Compound & Space group & Functional & Drude plasma frequency [eV] \\
\hline
C14 MgCo2 & P63/mmc, hexagonal & r²SCAN, from the optical spectrum & 6.02 \\